Computed values

Task: estimate the r2SCAN meta-GGA result for Sr3Al2O5Cl2 in P212121.
Answer: 3p orbital population per Al atom (occupied states) 0.7, normalized first moment of the occupied Al 3p projected density of states about the VBM -2.65 eV, 2p orbital population per O atom (occupied states) 5.3, normalized first moment of the occupied O 2p projected density of states about the VBM -1.44 eV, 3p orbital population per Cl atom (occupied states) 5.7 and normalized first moment of the occupied Cl 3p projected density of states about the VBM -1.97 eV

Q: What does AM05 give for cubic LiCu3ZrTe4 in P-43m ([001]–[110] shear strain: +3.6%)?
A: The elastic strain energy is 1.505 meV/atom and the shear stress τ is 0.554 GPa.

Task: estimate the r2SCAN+rVV10 result for orthorhombic La2InTe in Cmcm.
Answer: calculated E_gap 0.00 eV

Task: estimate the r2SCAN meta-GGA result for LaZnGe in P63/mmc (remark: metallic, and in good metals electrons carry most of the heat).
Answer: B/G 1.48, longitudinal acoustic velocity 4.64 km/s, shear sound velocity 2.77 km/s, mean sound velocity v_m 3.06 km/s, Debye temperature (Θ_D) 320 K and theoretical minimum κ_L 0.70 W m-1 K-1

Task: estimate the PET-OMat-S+D3(BJ) (machine-learned potential) result for TiCl2 in R3m.
Answer: lowest q = 0 optical phonon frequency ν_opt (minus sign if imaginary) 196.1 1/cm

Task: estimate the r2SCAN meta-GGA result for orthorhombic KBi3O4Cl2 in Cmcm.
Answer: mean atoms-in-molecules (AIM) basin volume for K 17.9 Å³, mean atoms-in-molecules (AIM) basin volume for Bi 20.7 Å³, mean atoms-in-molecules (AIM) basin volume for O 13.9 Å³ and mean atoms-in-molecules (AIM) basin volume for Cl 30.7 Å³

Q: What does r2SCAN meta-GGA give for tetragonal NiGe3P4 in I-42m (at T = 600 K)?
A: The κ_L along a is 24 W m-1 K-1, the LTC along the b-axis is 24 W m-1 K-1 and the c-axis lattice thermal conductivity is 21 W m-1 K-1.

Q: What does r2SCAN meta-GGA give for Ti5Nb2Rh in Fmm2?
A: The Ti 3d partial density of states at the Fermi level per eV per Ti atom is 1.18, the Nb 4d partial density of states at the Fermi level per eV per Nb atom is 1.33 and the Rh 4d partial density of states at the Fermi level per eV per Rh atom is 0.35.

Task: estimate the r2SCAN meta-GGA result for tetragonal RbNaMg2As2 in P4mm (constrained to the KNaMg2As2 lattice).
Answer: lowest q = 0 optical phonon frequency ν_opt (minus sign if imaginary) 85.35 1/cm, ⟨ε_∞⟩ 6.367 and orientationally averaged refractive index in the long-wavelength limit 2.523

Task: estimate the r2SCAN+U+rVV10 result for monoclinic Mn(HSO4)2·H2O in P2_1/c.
Answer: stiffness coefficient c44 27.1 GPa, stiffness coefficient c55 26.5 GPa, stiffness coefficient c66 25.1 GPa, stiffness coefficient c15 -11.1 GPa, stiffness coefficient c25 7.9 GPa and stiffness coefficient c35 -2.3 GPa

Q: What does r2SCAN+SOC give for tetragonal Mg2IrH5 in I4mm?
A: The energy separation of the spin-split valence bands is 41 meV, the k-linear spin-splitting coefficient of the valence band is 0.48 eV Å and the conduction band spin-splitting energy is 0.00 meV.

Q: What does r2SCAN with HSE06 band edges give for a S-on-O substitution (S_O) in orthorhombic CsOH in Pnma (remark: further charges may be stable)?
A: The free-to-bound emission linewidth at room temperature (electron capture in charge state +2) is 0.94 eV.